rhombohedral Li16Nb2ON8 (space group R-3, #148)
functional: r2SCAN meta-GGA
elastic tensor component C11: 174 GPa
elastic tensor component C12: 36.2 GPa
elastic tensor component C13: 54.5 GPa
elastic tensor component C33: 142 GPa
elastic tensor component C44: 85.2 GPa
elastic tensor component C14: 0.1 GPa

tetragonal intermetallic Sc3ZrZn2 (space group P4/mmm, #123)
functional: r2SCAN meta-GGA
shortest Sc–Zn bond length: 2.87 Å
shortest Sc–Zr bond length: 3.23 Å

tetragonal intermetallic Sc2Ni2Sn (space group P4/mbm, #127)
functional: r2SCAN meta-GGA
F_vib including zero-point energy at 50 K: 29 meV atom⁻¹
F_vib including zero-point energy at 100 K: 25 meV atom⁻¹
F_vib including zero-point energy at 200 K: 6 meV atom⁻¹
F_vib including zero-point energy at 298 K: -25 meV atom⁻¹
F_vib including zero-point energy at 600 K: -161 meV atom⁻¹
F_vib including zero-point energy at 1000 K: -402 meV atom⁻¹

tetragonal intermetallic MoPd5Au2 (space group I4/mmm, #139)
functional: r2SCAN meta-GGA
elastic tensor component C11: 254 GPa
elastic tensor component C12: 154 GPa
elastic tensor component C13: 156 GPa
elastic tensor component C33: 233 GPa
elastic tensor component C44: 72.1 GPa
elastic tensor component C66: 91.1 GPa